Calculated properties

Formula & Symmetry & Case & Method & Remark & E$_{surf}$ [J/m^2] \\
\hline
cubic Cs$_{3}$AsTe$_{3}$ (3 1 0) surface & P2$_{1}$3, #198 & - & r²SCAN+rVV10 & perhaps lowered by a distortion & 0.24 \\
full-Heusler Ru$_{2}$MnGe (1 1 1) surface & - & half a plane of Ge termination above Ru & DFT (r2SCAN) & - & 2.73 \\
Ca2Pd2Ga & C2/c & (010) surface, 11.3 Å film & hybrid DFT (HSE06) & doubtful: it includes the strain energy of another functional's geometry & 1.01 \\
α-LiAlO$_{2}$ (10$\bar{1}$7) surface & - & - & DFT (r2SCAN) & - & 1.25 \\
Sn6AsTe3S2 & C2/m & (010) surface, 19.1 Å film & vdW-DF-cx & doubtful: it includes the strain energy of another functional's geometry & 0.45 \\
tetragonal TiNbMnRu (1 1 0) surface & P4mm, #99 & 15.0 Å film & PET-OMat-S (machine-learned potential) & - & 2.45 \\
trigonal Cs$_{8}$Rb$_{3}$O$_{4}$ (10$\bar{1}$3) surface & P$\bar{3}$m1, #164 & - & r²SCAN+rVV10 & - & 0.14 \\
tetragonal CdZnGe$_{2}$P$_{4}$ (2 1 1) surface & I$\bar{4}$, #82 & - & DFT (r2SCAN) & - & 0.88 \\
Ti2P & Pnma & (210) surface & DFT (r2SCAN) & - & 1.96 \\
trigonal Sc$_{2}$HfIr$_{2}$ (11$\bar{2}$0) surface & P$\bar{3}$m1, #164 & 8.9 Å film & optB88-vdW & doubtful: it includes the strain energy of another functional's geometry & 1.83 \\
tetragonal RbPrTe$_{4}$ (1 0 0) surface & P4/nbm, #125 & 2 Te termination above RbPr & r²SCAN+rVV10 & - & 0.52 \\
trigonal Pt$_{4}$Ge (10$\bar{1}$0) surface & P3m1, #156 & - & r²SCAN+rVV10 & perhaps lowered by a distortion & 1.18 \\